- triclinic Y5W6O26 in P-1: r²SCAN+U volume of the conventional unit cell (Z = 2) 1064 Å³
- rhombohedral ZnInAsSe in R3m: WC volume of the conventional unit cell (hexagonal axes, Z = 3) 304.8 Å³, volume per atom 25.40 Å³
- trigonal TaSi5C6 in P3m1: DFT (PBE) unit-cell volume 133.6 Å³, number of formula units Z 1
- hexagonal ScPbPBr2 in P-6m2: rVV10 volume of the unit cell 179.9 Å³, number of formula units Z 1
- monoclinic BCN in Cm: r²SCAN+rVV10 cell volume V (Z = 20) 525.6 Å³
- trigonal Au2ZrP2 in P-3m1: DFT (PBEsol) cell volume (5 atoms) 89.12 Å³
- tetragonal SrCoAl6 in P4/mmm: r²SCAN+rVV10 unit cell volume (Z = 1) 150.3 Å³
- orthorhombic IrPtGe2 in Pmc2_1: PET-MAD-S 1.6 (machine-learned potential) unit cell volume 128.4 Å³, number of atoms in the cell 8
- triclinic Ag4Hg3Sn2Se9 in P1: HSE06+D3 volume of the conventional unit cell 474.7 Å³, number of formula units Z 1
- NiAs-type ZrTe in P63/mmc: DFT (PBEsol) volume of the conventional unit cell 92.07 Å³, number of formula units Z 2, volume per atom 23.02 Å³
- Cd2PtSn in Cmc21: MACE-MPA-0 (machine-learned potential) unit cell volume (16 atoms) 343.2 Å³, volume per atom 21.45 Å³
- orthorhombic HfZr2Rh6Ga3 in Immm: SevenNet-0 (machine-learned potential) cell volume V (24 atoms) 380.9 Å³
- Ru2Pd3Sb5 in Pnma: r²SCAN+rVV10 conventional cell volume (Z = 4) 769.2 Å³
- orthorhombic CoIr in Pnma: DFT (r2SCAN) cell volume V 101.1 Å³, number of atoms in the cell 8
- tetragonal Mn2Pd4As in I4/mmm: DFT (r2SCAN) unit cell volume (14 atoms) 219.0 Å³
- tetragonal CuCdHgGaS4 in I-4: DFT (r2SCAN) unit-cell volume (16 atoms) 351.6 Å³
- orthorhombic BaY2FeO5 in Immm: DFT (PBEsol) cell volume (Z = 2) 241.5 Å³
- rhombohedral InAlO3 in R3c: DFT (PBEsol) cell volume (hexagonal axes, Z = 6) 307.6 Å³, volume per atom 10.25 Å³
- NaSbTe2 in P4mm: PET-OMat-S (machine-learned potential) volume of the conventional unit cell (4 atoms) 132.4 Å³
- monoclinic CdSiO3 in C2/m: MACE-MPA-0 (machine-learned potential) cell volume (20 atoms) 248.7 Å³
- tetragonal Ti4NbN4 in I4/m: DFT (PBEsol) unit-cell volume 188.1 Å³, number of formula units Z 2, volume per atom 10.45 Å³
- trigonal Hg3Mg3SeTe5 in P3m1: DFT (PBEsol) cell volume V (12 atoms) 394.0 Å³
- cubic ordered Si0.5Sn0.5 in F-43m: DFT (PBEsol) cell volume V (8 atoms) 215.2 Å³
- WTe2 in R3m: DFT (LDA) volume of the conventional unit cell (hexagonal axes, Z = 3) 218.9 Å³
- tetragonal Ba2CaRuS6 in I4/m: SevenNet-l3i5 (machine-learned potential) unit cell volume 486.6 Å³, number of atoms in the cell 20
- orthorhombic RuAl2 in Fddd: DFT (r2SCAN) unit-cell volume (24 atoms) 329.8 Å³
- ThCr2Si2-type LaPd2As2: revPBE unit-cell volume 202.7 Å³, number of formula units Z 2, volume per atom 20.27 Å³
- orthorhombic Cs3VO4 in Pnma: DFT (r2SCAN) conventional cell volume 753.6 Å³, number of atoms in the cell 32, volume per atom 23.55 Å³
- Li8Mn13O32 in R32: DFT (r2SCAN) volume of the conventional unit cell (hexagonal axes) 1584 Å³, number of formula units Z 3, volume per atom 9.960 Å³
- Th2S3 in Pnma: hybrid DFT (HSE06) unit-cell volume 463.2 Å³, number of formula units Z 4
- trigonal ZrSiO4 in P-3m1: SevenNet-l3i5 (machine-learned potential) unit cell volume (12 atoms) 276.0 Å³, volume per atom 23.00 Å³
- monoclinic Ti3Cr2N5 in C2/m: PET-OMat-S (machine-learned potential) unit-cell volume 185.7 Å³, number of atoms in the cell 20